Computed values

Formula	Space group	Functional	Result
CaV3O6	P42/nmc	r2SCAN+U	volume of the conventional unit cell 416.0 Å³; number of formula units Z 4
TlAlO2(OH)2	Pc	r2SCAN+rVV10	volume of the conventional unit cell (16 atoms) 158.1 Å³
alpha-SnS	Pnma	r²SCAN	volume of the conventional unit cell (8 atoms) 204.1 Å³
CaPd6AgN	F-43m	r²SCAN	volume of the conventional unit cell (36 atoms) 546.8 Å³
YInAlAs3	I4mm	GGA-PBE	volume of the conventional unit cell (Z = 2) 274.2 Å³
Na2Pt3P	R-3m	r²SCAN	volume of the conventional unit cell (hexagonal axes) 293.8 Å³; number of atoms in the cell 18
Zr6Cr3IrPt2	Cmmm	PET-OMat-S (machine-learned potential)	volume of the conventional unit cell (Z = 2) 423.8 Å³
FeC6Sn2N6	P-3	HSE06+D3	volume of the conventional unit cell 248.9 Å³; number of atoms in the cell 15; volume per atom 16.59 Å³
CrTh3N6	Cmc21	r²SCAN	volume of the conventional unit cell (Z = 4) 620.0 Å³
Li2CuPS4	I-42m	MACE-MPA-0 (machine-learned potential)	volume of the conventional unit cell (Z = 2) 301.4 Å³
CaGaSnH	P3m1	GGA-PBE	volume of the conventional unit cell 83.01 Å³; number of formula units Z 1; volume per atom 20.75 Å³
GeS2	Pnnm	optB88-vdW	volume of the conventional unit cell (6 atoms) 138.9 Å³; volume per atom 23.15 Å³
double perovskite Sr2ScReO6	-	r²SCAN	volume of the conventional unit cell 256.4 Å³; number of formula units Z 2; volume per atom 12.82 Å³
MgGeAs2	Pna21	PET-OMat-S (machine-learned potential)	volume of the conventional unit cell (16 atoms) 410.3 Å³
In3PAs2	Imm2	LDA	volume of the conventional unit cell 320.3 Å³; number of atoms in the cell 12
CuBr3	R-3m	GFN1-xTB (tight binding)	volume of the conventional unit cell (hexagonal axes) 314.7 Å³; number of formula units Z 3